First-principles data

## lithium barium antimonide (LiBaSb) (P63/mmc)
r2SCANh results
magnetic moment: 0.00 μB/formula unit

## NiPt2Cu4 intermetallic (P1)
r2SCAN results
net moment per formula unit: 0.62 μB

## AgP2VSe6 (C2)
rSCAN results
magnetic moment per formula unit: 2.0 μB

## PbSn2Br2F4 (Fmm2)
vdW-DF-cx results
magnetic moment per formula unit: 0.00 μB

## BaBeGe2Te6 (P1)
r2SCAN results
total magnetic moment: 0.00 μB/formula unit

## CoPtAgAl (F-43m)
revPBE results
remark: doubtful; another spin order may be lower
magnetic moment: 1.30 μB/formula unit

## tantalum nickel carbide (Ta3Ni2C3) (I4/mmm)
r2SCAN results
total magnetic moment: 0.00 μB/formula unit

## LiAu4 intermetallic (I4/m)
PBE results
net magnetic moment: 0.00 μB per formula unit

## Cd5Te4S (R3m)
r2SCAN+rVV10 results
magnetic moment per formula unit: 0.00 μB

## calcium plutonium nitride (Ca3PuN4) (C2/m)
r2SCAN results
total magnetic moment: 1.00 μB per formula unit

## pyrite-type SiP2 (Pa-3)
PBE results
net magnetic moment: 0.00 μB per formula unit

## TaIrCo4 intermetallic (F-43m)
PBEsol results
remark: doubtful
total magnetic moment per formula unit: 5.30 μ_B